Simulation summary

AlZr in P-3m1
functional: LAK
unit-cell volume: 84.07 Å³
number of formula units Z: 2

CuInIr4O8 in F-43m
functional: SevenNet-0 (machine-learned potential)
unit cell volume: 694.8 Å³
number of atoms in the cell: 56
volume per atom: 12.41 Å³

Be(OH)2 in P212121
functional: r2SCAN+rVV10
cell volume (Z = 4): 143.0 Å³

CaAg<sub>2</sub>TeSe<sub>4</sub> in Imma
functional: r²SCAN
cell volume (Z = 4): 764.8 Å³
volume per atom: 23.90 Å³

LiBiTe2 in I41/amd
functional: r2SCAN+rVV10
volume of the conventional unit cell: 473.3 Å³
number of atoms in the cell: 16

RbScTe<sub>2</sub> in P6<sub>3</sub>/mmc
functional: PET-MAD-S 1.6 (machine-learned potential)
volume of the conventional unit cell: 273.7 Å³
number of formula units Z: 2
volume per atom: 34.21 Å³

Mg<sub>2</sub>Pb<sub>3</sub> in R-3m
functional: r²SCAN
unit cell volume (hexagonal axes, Z = 3): 410.5 Å³

ordered Sc<sub>0.2</sub>In<sub>0.4</sub>Al<sub>0.4</sub>N in C2/m
functional: PET-OMat-S (machine-learned potential)
conventional cell volume: 219.1 Å³
number of atoms in the cell: 20